Computed values

r2SCAN run on Zr3GeO in Cmcm finished: vibrational entropy at 50 K = 7.5 J/(mol K), vibrational entropy at 100 K = 36.0 J/(mol K), vibrational entropy at 200 K = 93.5 J/(mol K), vibrational entropy at 298 K = 136.5 J/(mol K), vibrational entropy at 600 K = 219.0 J/(mol K), vibrational entropy at 1000 K = 281.5 J/(mol K)